TiSiN2O in Cc; MACE-MPA-0+D3(BJ) (machine-learned potential) (remark: doubtful: it relaxed to a cell whose proportions differ from the given one's by over 8%); unit cell volume (Z = 4) 267.7 Å³
PbSc₃B in Pm3̄m; PBEsol; unit cell volume 99.28 Å³; number of formula units Z 1; volume per atom 19.86 Å³
Sb₃O₄F in P2/c; r2SCAN; unit cell volume 263.8 Å³; number of atoms in the cell 16; volume per atom 16.49 Å³
AlB2-type ScB2 in P6/mmm; PET-OMAD-S (machine-learned potential); unit cell volume (3 atoms) 29.48 Å³
Ti₄Te₅ in I4/mmm; r2SCAN+rVV10; unit cell volume (Z = 2) 420.8 Å³; volume per atom 23.38 Å³
cubic BP; LAK; unit cell volume 94.47 Å³; number of formula units Z 4; volume per atom 11.81 Å³
Hg₂CdS₃ in Cmc2₁; PET-MAD-S 1.6 (machine-learned potential); unit cell volume 622.2 Å³; number of formula units Z 4; volume per atom 25.93 Å³
L12 Ni3Fe in Pm-3m; PBEsol; unit cell volume 42.43 Å³; number of atoms in the cell 4
MoTi₂Zr in P4/mmm; r2SCAN; unit cell volume (4 atoms) 72.24 Å³; volume per atom 18.06 Å³
Sn₂HfSiO₈ in Immm; SevenNet-0+D3(BJ) (machine-learned potential); unit cell volume 270.7 Å³; number of formula units Z 2
CsCl-type CoSi; PBE; unit cell volume (2 atoms) 21.58 Å³
Ni2SnSe3 in P-3m1; LDA; unit cell volume (12 atoms) 213.0 Å³